DFT results

MoV4 (I4/m), on the lattice of MoFe4
functional: r2SCAN meta-GGA
nearest-neighbor distance averaged over all atoms: 2.506 Å
avg. NN distance at the V site (14 neighbors): 2.689 Å

ZrFeRu4 (F-43m), on the lattice of ZrFeCo4
functional: r2SCAN meta-GGA
nearest-neighbor distance averaged over all atoms: 2.511 Å
avg. NN distance at the Ru site (6 neighbors): 2.380 Å

CuAu₂Y₃Mg₃ (P-62m), ε_biax = +2.4% in the (11-20) plane, all other strains zero
functional: r2SCAN meta-GGA
nearest-neighbor distance averaged over all atoms: 2.906 Å
smallest first-neighbour distance of copper: 2.737 Å
d_max from Cu to its first coordination shell: 2.758 Å

ZnMgRb₂F₆ (Fm-3m), cell parameters taken from Rb₂MgCdF₆
functional: GGA-PBEsol
nearest-neighbor distance averaged over all atoms: 2.281 Å
avg. NN distance at the Zn site (6 neighbors): 2.127 Å

BaRbAs (F-43m), cell parameters taken from RbBaP
functional: r2SCAN meta-GGA
nearest-neighbor distance averaged over all atoms: 3.371 Å
avg. NN distance at the As site (8 neighbors): 3.371 Å

Au₂SbF₈ (C2/m), two-dimensional crystal, layer count 1
functional: rev-vdW-DF2
nearest-neighbor distance averaged over all atoms: 1.930 Å
vertical distance between the top and bottom atoms: 2.303 Å
cell parameter a: 5.441 Å
b lattice parameter: 14.47 Å

Sc3Rh2 (P-3m1), (0001) surface, 16.6 Å film
functional: r2SCAN meta-GGA
nearest-neighbor distance averaged over all atoms: 2.741 Å
z_max − z_min of the slab's atomic positions: 14.91 Å
closest atom–atom distance: 2.717 Å

Zr₂Se₃Te (Cc), two-dimensional crystal, 2 ML
functional: HSE06+D3
nearest-neighbor distance averaged over all atoms: 2.710 Å
vertical distance between the top and bottom atoms: 10.06 Å
mean interlayer distance: 6.678 Å